Computed values

rhombohedral B5 Sc3 Si1 (space group R32, no. 155) (compare: mixture) was studied in DFT-LDA, where its volume in the local-density approximation equals 10.55 A^3/atom and its LDA formation energy equals -0.841 eV/atom.